DFT results

Pt-Zn-Al compound Pt$_{4}$ZnAl$_{3}$ (I4/mmm) by r2SCAN meta-GGA => energy above the hull (EAH) 80 meV per atom, cohesive energy 5.28 eV/atom, total DOS at the Fermi energy 0.30 per eV per atom, γ$_{bare}$ 5.68 mJ/(mol K²), calculated density 13.46 g/cm3, formation energy with SOC -0.884 eV/atom
Ta-Pd-Cu compound TaPd$_{6}$Cu$_{3}$ (P2$_{1}$/m) by r2SCAN meta-GGA => energy above the hull (EAH) 41 meV per atom, cohesive energy 4.66 eV/atom, total DOS at the Fermi energy 0.39 per eV per atom, γ$_{bare}$ 9.1 mJ/(mol K²), calculated density 11.8 g/cm3, formation energy with SOC -0.240 eV/atom